Simulation summary

* Sc4Co3Ir (Pmmm): r²SCAN convex hull distance ΔE$_{hull}$ 12 meV/atom, cohesive energy E$_c$ 5.19 eV atom⁻¹, DOS at the Fermi level 0.25 per eV per atom, band-structure Sommerfeld coefficient γ$_{band}$ 4.72 mJ/(mol K²), ρ$_{calc}$ 7.20 g/cm^3, formation energy with SOC -0.513 eV atom⁻¹
* hexagonal BiRh$_2$Sb (No. 187): r²SCAN convex hull distance ΔE$_{hull}$ 21 meV/atom, cohesive energy E$_c$ 4.27 eV atom⁻¹, DOS at the Fermi level 0.52 per eV per atom, band-structure Sommerfeld coefficient γ$_{band}$ 4.84 mJ/(mol K²), ρ$_{calc}$ 11.09 g/cm^3, formation energy with SOC -0.305 eV atom⁻¹